First-principles data

[r2SCAN+U] Fe3OF5 [Pmn21]: cell volume (Z = 2) = 212.2 Å³, volume per atom = 11.79 Å³
[r2SCAN] thorium cadmium carbide (Th3Cd2C) [P4132]: cell volume = 585.1 Å³, number of atoms in the cell = 24